Calculations on Ni2GeS4 (space group Fd-3m) with PBEsol+DMFT yield an electronic specific heat coefficient of 26.159 mJ/(mol K²).
Calculations on MoGeSi (space group Imm2) (at the lattice parameters of TiGeSi) with PBEsol+DMFT yield an electronic specific heat coefficient of 2.817 mJ/(mol K²).
With r2SCAN+U, we obtain for ZnCoFe4O8 (space group F-43m) a vibrational contribution to the entropy at 50 K of 10 J/(mol K), a vibrational contribution to the entropy at 100 K of 49 J/(mol K), a vibrational contribution to the entropy at 200 K of 154 J/(mol K), a vibrational contribution to the entropy at 298 K of 251 J/(mol K), a vibrational contribution to the entropy at 600 K of 463 J/(mol K) and a vibrational contribution to the entropy at 1000 K of 634 J/(mol K).
Calculations on CoB (space group Pnma) with PBEsol+DMFT yield an electronic specific heat coefficient of 0.612 mJ/(mol K²). As measured, it has a Sommerfeld coefficient of 0.66 mJ/(mol K²).
Calculations on Ba2RhIrGe2 (space group P-4m2) with r2SCAN+rVV10 yield an E_hull of 0.0 meV/atom, a cohesive energy E_c of 5.05 eV atom⁻¹, a D(E_F) of 0.44 per eV per atom, a γ_bare of 6.18 mJ/(mol K²), a crystallographic density D_x of 7.01 g/cm3 and a formation energy per atom including spin-orbit coupling of -0.700 eV atom⁻¹.
Calculations on Li2Ni12P7 (space group P-6) with r2SCAN meta-GGA yield an E_hull of 0.0 meV/atom, a cohesive energy E_c of 4.55 eV atom⁻¹, a D(E_F) of 0.52 per eV per atom, a γ_bare of 26.0 mJ/(mol K²) and a crystallographic density D_x of 6.39 g/cm3.
Calculations on SrIrCl6 (space group C2/c) with r2SCAN+rVV10 yield an E_hull of 0.0 meV/atom, a cohesive energy E_c of 3.70 eV atom⁻¹, a D(E_F) of 0.43 per eV per atom, a γ_bare of 8.08 mJ/(mol K²), a crystallographic density D_x of 4.21 g/cm3 and a formation energy per atom including spin-orbit coupling of -1.541 eV atom⁻¹.
With r2SCAN meta-GGA, we obtain for YNb2Si2 (space group I4/mmm) an E_hull of 61 meV/atom, a cohesive energy E_c of 6.00 eV atom⁻¹, a D(E_F) of 0.33 per eV per atom, a γ_bare of 3.85 mJ/(mol K²) and a crystallographic density D_x of 5.83 g/cm3.
With r2SCAN meta-GGA, we obtain for K2ScSi4O10F (space group I4/m) a vibrational contribution to the entropy at 50 K of 25 J/(mol K), a vibrational contribution to the entropy at 100 K of 88 J/(mol K), a vibrational contribution to the entropy at 200 K of 220 J/(mol K), a vibrational contribution to the entropy at 298 K of 328 J/(mol K), a vibrational contribution to the entropy at 600 K of 574 J/(mol K) and a vibrational contribution to the entropy at 1000 K of 785 J/(mol K).
Calculations on SrPd2PtAs (space group P4/nmm) with r2SCAN meta-GGA yield an E_hull of 0.0 meV/atom, a cohesive energy E_c of 4.49 eV atom⁻¹, a D(E_F) of 0.49 per eV per atom, a γ_bare of 5.75 mJ/(mol K²), a crystallographic density D_x of 9.68 g/cm3 and a formation energy per atom including spin-orbit coupling of -0.761 eV atom⁻¹.
With PBEsol+DMFT, we obtain for MoSi3C4 (space group Pmm2) (Pm order) an electronic specific heat coefficient of 8.704 mJ/(mol K²).
Calculations on La2Ir4AuAs3 (space group P-4m2) with r2SCAN meta-GGA yield an E_hull of 103 meV/atom, a cohesive energy E_c of 5.57 eV atom⁻¹, a D(E_F) of 0.30 per eV per atom, a γ_bare of 7.1 mJ/(mol K²), a crystallographic density D_x of 12.81 g/cm3 and a formation energy per atom including spin-orbit coupling of -0.716 eV atom⁻¹.